PBEsol run on Co4Mg3Si4 (I-43m) finished: lowest zone-center optical phonon frequency (negative if imaginary) = 94.98 cm^-1, mean coefficient of linear thermal expansion at room temperature = 8.019 10⁻⁶/K, Grüneisen parameter at room temperature = 1.254, Cp (300 K) = 244.5 J/(mol K), 298.15 K entropy = 295.2 J/(mol K)
r2SCAN+rVV10 run on AgC3N2H6S (P-1) finished: vibrational entropy at 50 K = 35 J/(mol K), vibrational entropy at 100 K = 79 J/(mol K), vibrational entropy at 200 K = 147 J/(mol K), vibrational entropy at 298 K = 199 J/(mol K), vibrational entropy at 600 K = 321 J/(mol K), vibrational entropy at 1000 K = 438 J/(mol K)